At the rev-vdW-DF2 level, SnMgO<sub>2</sub> (P4mm) shows a cell volume (Z = 1) of 71.84 Å³ and a volume per atom of 17.96 Å³.

At the r2SCAN level, ThY<sub>2</sub>SiON<sub>4</sub> (Fmm2) shows a cell volume of 907.9 Å³, a number of formula units Z of 8 and a volume per atom of 12.61 Å³.

According to r2SCAN, Fe<sub>2</sub>TaZr (P4/mmm) has a cell volume (4 atoms) of 61.05 Å³.

According to r2SCAN, Ta<sub>2</sub>ZrB<sub>4</sub> (Immm) has a cell volume (14 atoms) of 151.1 Å³ and a volume per atom of 10.79 Å³.

According to r2SCAN, Ca<sub>3</sub>B<sub>2</sub>N<sub>4</sub> (C2/m) has a cell volume (Z = 2) of 249.5 Å³ and a volume per atom of 13.86 Å³.

According to MACE-MPA-0 (machine-learned potential), Zr5AgIn4 (P4/mmm) has a cell volume (10 atoms) of 217.4 Å³.

At the MACE-MPA-0 (machine-learned potential) level, CrAs (P63/mmc) shows a cell volume (4 atoms) of 65.97 Å³ and a volume per atom of 16.49 Å³.

At the rev-vdW-DF2 level, NbCuTe<sub>2</sub> (P6<sub>3</sub>mc) shows a cell volume (Z = 2) of 185.3 Å³.